Calculated properties

Q: What does WC give for NbVCN (Pmm2)?
A: The calculated band-gap energy is 0.00 eV.